Computed values

Ca2ZnN2 (I4/mmm) / r²SCAN / large-polaron binding energy for holes 97 meV / binding energy E$_b$ of the Frohlich electron polaron 121 meV